First-principles data

CuGaVO5 [Pnma] by r²SCANh → calculated smallest direct band-gap energy Eg,dir 3.12 eV, calculated band gap with SOC 3.04 eV, density 4.66 g/cm³
TlCu2RuCl8 [P-1] by hybrid DFT (HSE06) → calculated smallest direct band-gap energy Eg,dir 0.74 eV
Al5MoO9 [P-3, No. 147] by hybrid DFT (HSE06) → calculated smallest direct band-gap energy Eg,dir 3.19 eV
CuAuAl2Te4 [I-42m] by hybrid DFT (HSE06) → calculated smallest direct band-gap energy Eg,dir 1.25 eV
Ra2PmSbO6 [Fm-3m, No. 225] by hybrid DFT (HSE06) (remark: 4f levels left out) → calculated smallest direct band-gap energy Eg,dir 5.35 eV, calculated band gap with SOC 5.34 eV, calculated smallest direct gap including spin–orbit coupling (SOC) 5.34 eV
MgFe2PdO6 [R3] by hybrid DFT (HSE06) → calculated smallest direct band-gap energy Eg,dir 2.72 eV
Gd2HgO4 [C2/m, No. 12] by hybrid DFT (HSE06) → calculated smallest direct band-gap energy Eg,dir 3.78 eV, calculated band gap with SOC 3.71 eV
RbVO(P2O7) [P21/c, No. 14] by hybrid DFT (HSE06) → calculated smallest direct band-gap energy Eg,dir 3.49 eV, calculated band gap with SOC 3.49 eV
RbCmO2 [R-3m, No. 166] by DFT (r2SCAN) → calculated smallest direct band-gap energy Eg,dir 2.67 eV
Cs4HTeI [I4mm] by hybrid DFT (HSE06) → calculated smallest direct band-gap energy Eg,dir 2.90 eV, calculated band gap with SOC 2.67 eV, calculated smallest direct gap including spin–orbit coupling (SOC) 2.67 eV
RbTaCl6 [C2/c, No. 15] by r²SCAN+rVV10 → calculated smallest direct band-gap energy Eg,dir 3.09 eV, calculated band gap with SOC 3.02 eV
Ca4Ta2O9 [P63/m] by hybrid DFT (HSE06) → calculated smallest direct band-gap energy Eg,dir 6.28 eV, calculated band gap with SOC 6.13 eV, calculated smallest direct gap including spin–orbit coupling (SOC) 6.23 eV
LiSrBrCl2 [P21/m, No. 11] by hybrid DFT (HSE06) → calculated smallest direct band-gap energy Eg,dir 6.54 eV, calculated band gap with SOC 6.37 eV
TlOsH2Br8 [C2/m] by hybrid DFT (HSE06) → calculated smallest direct band-gap energy Eg,dir 1.24 eV
Y3AgCuAuTe6 [P3, No. 143] by hybrid DFT (HSE06) → calculated smallest direct band-gap energy Eg,dir 1.84 eV, density 6.37 g/cm³, energy above the convex hull of competing phases 39 meV/atom
NpSbBr6 [C2, No. 5] by hybrid DFT (HSE06) → calculated smallest direct band-gap energy Eg,dir 3.26 eV